{"compound": "TaNbN₂", "space_group": "P-6m2", "system": "(11-20) slab, 4.4 Å slab", "method": "vdW-DF-cx", "remark": "doubtful: it includes the strain energy of another functional's geometry", "surface energy [J/m²]": 3.65}